Compound  Symmetry  Functional  N(EF) [per eV per atom]
orthorhombic PdCo5Sc6  Cmmm  r2SCAN  0.36
Hf2ZrPd  P4/mmm  r2SCAN  0.79
orthorhombic W5Ta  Cmmm  r2SCAN  0.34
monoclinic Au2Ag3Sr2  C2/m  r2SCAN  0.31
ScNiSn3  Cmmm  r2SCAN  0.32
orthorhombic Ga2Ag4La  Cmmm  r2SCAN  0.45
tetragonal BiCeOS2  P4/nmm  r2SCAN+rVV10  0.73
monoclinic Ga2AgZr2  C2/m  r2SCAN  0.42
hexagonal Sn2Al3NiLa3  P-62m  r2SCAN  0.61
tetragonal GaZrY  I4/mmm  r2SCAN  0.81
tetragonal Sn2Ag2Y  I4/mmm  r2SCAN  0.23
Hf3Re2Tl  P4/mmm  r2SCAN  0.41
tetragonal Fe4CrTa5  P4/mmm  r2SCAN  0.58
Ba4AuSi22  Ama2  r2SCAN  0.47
cubic GaCoFeGe  F-43m  r2SCAN  0.29
orthorhombic ZnIrNiY2  Imm2  r2SCAN  0.55
monoclinic Bi3PdCa3  C2/m  r2SCAN+rVV10  0.37
tetragonal Pd6YGe  P4/mmm  r2SCAN  0.29
rhombohedral Ni3Mn2VP6O24  R3  r2SCAN+U  0.27
tetragonal Ru4MnV5  P4/mmm  r2SCAN  0.91
hexagonal Zn3Ba4Ge5  P-6m2  r2SCAN  0.24
monoclinic Au2La6S  P21/c  r2SCAN  0.94
monoclinic PtRhSb4  P21/c  r2SCAN  0.53
tetragonal Ga3Ru4Cr  I4/mmm  r2SCAN  0.82
tetragonal Zr8ZnN4  I4/m  r2SCAN  0.59
tetragonal Au2ThSi2  I4/mmm  r2SCAN  0.30
Sc5GaAl2  I4/mcm  r2SCAN  0.90
orthorhombic Ni6SiB2  Immm  r2SCAN  0.54
V2MoCr8  C2/m  r2SCAN  0.49
monoclinic Pt5Ba7  C2/m  r2SCAN  0.49
monoclinic CuMg2Ca8  C2/m  r2SCAN  1.09
CaMg3Pd2  P6/mmm  r2SCAN  0.35